Task: estimate the rVV10 result for a sheet of HfSe2 (R-3m) (1 layer).
Answer: cleavage energy 0.3 J/m²